DFT results

compound	space group	functional	remark	result	experimental value
Bi2TeS5	No. 63	r2SCAN+rVV10	-	band-gap shift per unit pressure -207 meV/GPa; calculated band gap volume deformation potential 5.00 eV; calculated change in the smallest direct energy gap per unit volumetric strain 5.81 eV; hydrostatic bulk modulus 24.2 GPa	-
CoFeAlS4	No. 91	r²SCAN	-	band-gap shift per unit pressure -9.0 meV/GPa; calculated band gap volume deformation potential 0.90 eV; calculated change in the smallest direct energy gap per unit volumetric strain 0.85 eV; logarithmic volume derivative of the magnetic moment 0.28; hydrostatic bulk modulus 99.9 GPa	-
KYP2O7	P21/c	r²SCAN	-	band-gap shift per unit pressure 79.4 meV/GPa; calculated band gap volume deformation potential -2.62 eV; hydrostatic bulk modulus 33.0 GPa	-
MoCoGa	F-43m	r²SCAN	-	band-gap shift per unit pressure -0.6 meV/GPa; calculated band gap volume deformation potential 0.12 eV; calculated change in the smallest direct energy gap per unit volumetric strain 0.28 eV; hydrostatic bulk modulus 202 GPa	-
Ca8In2SiN4	No. 72	r²SCAN	-	band-gap shift per unit pressure 26.4 meV/GPa; calculated band gap volume deformation potential -1.25 eV; calculated change in the smallest direct energy gap per unit volumetric strain -0.08 eV; hydrostatic bulk modulus 47.2 GPa	-
C10H12S3	No. 12	r2SCAN+rVV10	-	band-gap shift per unit pressure -39.2 meV/GPa; calculated band gap volume deformation potential 0.44 eV; calculated change in the smallest direct energy gap per unit volumetric strain 0.53 eV; hydrostatic bulk modulus 11.3 GPa	-
C6H4N3NaO3S	No. 14	r2SCAN+rVV10	-	band-gap shift per unit pressure -106 meV/GPa; calculated band gap volume deformation potential 1.29 eV; calculated change in the smallest direct energy gap per unit volumetric strain 1.23 eV; hydrostatic bulk modulus 12.2 GPa	-
CrMo2Se2S4	No. 160	r2SCAN+rVV10	-	band-gap shift per unit pressure -42.2 meV/GPa; calculated band gap volume deformation potential 1.58 eV; calculated change in the smallest direct energy gap per unit volumetric strain -0.73 eV; logarithmic volume derivative of the magnetic moment 0.66; hydrostatic bulk modulus 37.4 GPa	-
NbNiGa	No. 216	r²SCAN	-	band-gap shift per unit pressure -2.5 meV/GPa; calculated band gap volume deformation potential 0.42 eV; calculated change in the smallest direct energy gap per unit volumetric strain 0.42 eV; hydrostatic bulk modulus 171 GPa	-
InVF6	No. 163	r2SCAN+U	-	band-gap shift per unit pressure -20.0 meV/GPa; calculated band gap volume deformation potential 0.76 eV; calculated change in the smallest direct energy gap per unit volumetric strain 0.39 eV; logarithmic volume derivative of the magnetic moment 0.00; hydrostatic bulk modulus 38.1 GPa	-
GeSi7O16	No. 152	r²SCAN	-	band-gap shift per unit pressure 72.8 meV/GPa; calculated band gap volume deformation potential -2.95 eV; hydrostatic bulk modulus 40.6 GPa	-
CsCuO2	No. 63	r²SCAN	-	band-gap shift per unit pressure 5.9 meV/GPa; calculated band gap volume deformation potential -0.18 eV; calculated change in the smallest direct energy gap per unit volumetric strain 0.25 eV; hydrostatic bulk modulus 29.6 GPa	-
rocksalt cesium chloride	No. 225	r2SCAN+rVV10	-	band-gap shift per unit pressure 137 meV/GPa; calculated band gap volume deformation potential -2.22 eV; calculated change in the smallest direct energy gap per unit volumetric strain -3.26 eV; hydrostatic bulk modulus 16.2 GPa	CsCl (Pm-3m): bulk modulus 18.2 GPa (isothermal, zero pressure)
Ba7Ti2Ta4O21	No. 166	r²SCAN	-	band-gap shift per unit pressure -26.5 meV/GPa; calculated band gap volume deformation potential 3.40 eV; hydrostatic bulk modulus 128 GPa	-
C8H14INO2Si	No. 4	r2SCAN+rVV10	-	band-gap shift per unit pressure 30.1 meV/GPa; calculated band gap volume deformation potential -0.31 eV; calculated change in the smallest direct energy gap per unit volumetric strain -0.36 eV; hydrostatic bulk modulus 10.2 GPa	-
Sr2ZnSbAs	P21/m	r2SCAN+rVV10	-	band-gap shift per unit pressure -54.8 meV/GPa; calculated band gap volume deformation potential 1.88 eV; calculated change in the smallest direct energy gap per unit volumetric strain 2.49 eV; hydrostatic bulk modulus 34.3 GPa	-
C5H6N2S	No. 15	r2SCAN+rVV10	-	band-gap shift per unit pressure -86.4 meV/GPa; calculated band gap volume deformation potential 1.13 eV; calculated change in the smallest direct energy gap per unit volumetric strain 1.43 eV; hydrostatic bulk modulus 13.1 GPa	-
C6H6N2O4S	No. 4	r2SCAN+rVV10	-	band-gap shift per unit pressure -61.0 meV/GPa; calculated band gap volume deformation potential 0.88 eV; calculated change in the smallest direct energy gap per unit volumetric strain 0.88 eV; hydrostatic bulk modulus 14.4 GPa	-
Er2CuB4O10	No. 14	r²SCAN	4f levels left out; 4f moments left out	band-gap shift per unit pressure -7.2 meV/GPa; calculated band gap volume deformation potential 1.49 eV; calculated change in the smallest direct energy gap per unit volumetric strain 1.30 eV; logarithmic volume derivative of the magnetic moment 0.10; hydrostatic bulk modulus 208 GPa	-
C12H8Cl2N4Ni	No. 43	r2SCAN+rVV10	-	band-gap shift per unit pressure -123 meV/GPa; calculated band gap volume deformation potential 2.04 eV; calculated change in the smallest direct energy gap per unit volumetric strain 1.39 eV; logarithmic volume derivative of the magnetic moment 0.00; hydrostatic bulk modulus 16.6 GPa	-
C12H16N4NiO4S	No. 15	r2SCAN+rVV10	-	band-gap shift per unit pressure -63.2 meV/GPa; calculated band gap volume deformation potential 1.04 eV; calculated change in the smallest direct energy gap per unit volumetric strain 0.17 eV; logarithmic volume derivative of the magnetic moment 0.00; hydrostatic bulk modulus 16.5 GPa	-
double perovskite Sr2TmSbO6	-	r²SCAN	4f levels left out	band-gap shift per unit pressure 68.2 meV/GPa; calculated band gap volume deformation potential -10.4 eV; calculated change in the smallest direct energy gap per unit volumetric strain -10.7 eV; hydrostatic bulk modulus 152 GPa	-
Y(CN2)F	No. 63	r²SCAN	-	band-gap shift per unit pressure -7.6 meV/GPa; calculated band gap volume deformation potential 0.66 eV; calculated change in the smallest direct energy gap per unit volumetric strain 0.66 eV; hydrostatic bulk modulus 85.9 GPa	-
Zn3In2F8	C2/m	r2SCAN+rVV10	-	band-gap shift per unit pressure -188 meV/GPa; calculated band gap volume deformation potential 3.44 eV; calculated change in the smallest direct energy gap per unit volumetric strain 5.14 eV; hydrostatic bulk modulus 18.3 GPa	-
CuTaF6	No. 87	r²SCAN	-	band-gap shift per unit pressure 3.8 meV/GPa; calculated band gap volume deformation potential -0.09 eV; calculated change in the smallest direct energy gap per unit volumetric strain -0.09 eV; hydrostatic bulk modulus 24.5 GPa	-
LaYS2F2	No. 99	r²SCAN	-	band-gap shift per unit pressure -22.7 meV/GPa; calculated band gap volume deformation potential 2.39 eV; calculated change in the smallest direct energy gap per unit volumetric strain 2.39 eV; hydrostatic bulk modulus 105 GPa	-
Cs2Hg3S4	No. 72	r2SCAN+rVV10	-	band-gap shift per unit pressure 54.1 meV/GPa; calculated band gap volume deformation potential -1.51 eV; calculated change in the smallest direct energy gap per unit volumetric strain -1.40 eV; hydrostatic bulk modulus 27.9 GPa	-
(NH4)2Mn3(P2O7)2·2H2O	No. 14	r2SCAN+U+rVV10	-	band-gap shift per unit pressure 14.8 meV/GPa; calculated band gap volume deformation potential -0.83 eV; calculated change in the smallest direct energy gap per unit volumetric strain -0.83 eV; logarithmic volume derivative of the magnetic moment 0.02; hydrostatic bulk modulus 56.0 GPa	-
Ca2YBiO6	No. 148	r²SCAN	-	band-gap shift per unit pressure 74.3 meV/GPa; calculated band gap volume deformation potential -8.98 eV; calculated change in the smallest direct energy gap per unit volumetric strain -8.44 eV; hydrostatic bulk modulus 121 GPa	-
CaWN3	C2/m	r²SCAN	-	band-gap shift per unit pressure -12.7 meV/GPa; calculated band gap volume deformation potential 1.57 eV; calculated change in the smallest direct energy gap per unit volumetric strain 2.64 eV; hydrostatic bulk modulus 124 GPa	-
Sr2OIF	No. 67	r2SCAN+rVV10	-	band-gap shift per unit pressure 26.4 meV/GPa; calculated band gap volume deformation potential -0.83 eV; calculated change in the smallest direct energy gap per unit volumetric strain -0.86 eV; hydrostatic bulk modulus 31.4 GPa	-
LiZn2GaSe4	I-42m	r²SCAN	-	band-gap shift per unit pressure 83.6 meV/GPa; calculated band gap volume deformation potential -4.38 eV; calculated change in the smallest direct energy gap per unit volumetric strain -4.38 eV; hydrostatic bulk modulus 52.4 GPa	-